## Pb₂Mn₂CrO₉ in P-1
r²SCAN+U results
distance to the convex hull: 0.0 meV per atom
theoretical density: 6.51 g cm⁻³
heat of formation with spin-orbit effects included: -1.682 eV per atom

## C6H11Cd2Cl5N2O3 in P-1
r²SCAN+rVV10 results
distance to the convex hull: 146 meV per atom
cohesion energy: 4.09 eV per atom
theoretical density: 2.54 g cm⁻³

## NaLiTeF6 in P42nm
r²SCAN results
distance to the convex hull: 104 meV per atom
cohesion energy: 3.69 eV per atom
theoretical density: 3.72 g cm⁻³
heat of formation with spin-orbit effects included: -2.550 eV per atom

## Ba14SrPd in Amm2
r²SCAN results
distance to the convex hull: 58 meV per atom
cohesion energy: 2.19 eV per atom
theoretical density: 3.56 g cm⁻³